Calculated properties

| formula | space group | method | calculated bandgap [eV] |
|---|---|---|---|
| orthorhombic CdHF | Fmmm | HSE06 | 1.0 |